{"compound": "orthorhombic Cu₃PS₂Se₂", "space_group": "Fmm2", "method": "r2SCAN", "net magnetic moment per formula unit [μB]": 0.00}
{"compound": "FePtGaO6", "space_group": "P-31c", "method": "r2SCAN+U", "net magnetic moment per formula unit [μB]": 0.00}
{"compound": "tetragonal ZnZr₃", "space_group": "I4/mmm", "method": "r2SCAN", "net magnetic moment per formula unit [μB]": 0.00}
{"compound": "hexagonal Co₃Cu", "space_group": "P6₃/mmc", "method": "AM05", "net magnetic moment per formula unit [μB]": 5.17}
{"compound": "monoclinic Nb₂S₈TaW", "space_group": "Cm", "method": "r2SCAN+rVV10", "net magnetic moment per formula unit [μB]": 0.92}
{"compound": "Sr3Zr2RuO9", "space_group": "P4/mmm", "method": "r2SCAN+rVV10", "remark": "another spin order may be lower", "net magnetic moment per formula unit [μB]": 2.16}
{"compound": "monoclinic NbTa₄Ti₅", "space_group": "C2/m", "method": "r2SCAN", "net magnetic moment per formula unit [μB]": 0.00}
{"compound": "BaPd2B2C", "space_group": "I4/mmm", "method": "r2SCAN", "net magnetic moment per formula unit [μB]": 0.00}
{"compound": "MnGeO3", "space_group": "C2/c", "method": "r2SCAN+U", "net magnetic moment per formula unit [μB]": 0.00}
{"compound": "cubic Br₃CsNi", "space_group": "Pm3̄m", "method": "r2SCAN+rVV10", "net magnetic moment per formula unit [μB]": 0.00}
{"compound": "Sc3GaAs4", "space_group": "P-43m", "method": "r2SCAN", "net magnetic moment per formula unit [μB]": 0.00}
{"compound": "Sr2FeAl3O8", "space_group": "P21", "method": "r2SCAN+U", "remark": "the magnetic order is undecided", "net magnetic moment per formula unit [μB]": 0.00}
{"compound": "TmIn3", "space_group": "Pm-3m", "method": "PBE", "remark": "4f moments left out", "net magnetic moment per formula unit [μB]": 0.00}
{"compound": "tetragonal CdGe₂S₄", "space_group": "I4̄", "method": "r2SCAN+rVV10", "net magnetic moment per formula unit [μB]": 0.00}
{"compound": "tetragonal Ba₈O₁₅", "space_group": "P4/nmm", "method": "r2SCAN", "net magnetic moment per formula unit [μB]": 0.00}
{"compound": "Hf2N2Te", "space_group": "P-3m1", "method": "r2SCAN+rVV10", "net magnetic moment per formula unit [μB]": 0.00}